First-principles data

C14H20CoCuN4O12 (P-1), (100) surface, ending in O over H and HO, from the bulk band edges; HSE; surface electron affinity (EA) 3.7 eV
NiSb₂F₁₂ (111̄) (P1̄), top layer 2 F, then 4 F, from the bulk band edges; HSE; surface electron affinity (EA) 5.2 eV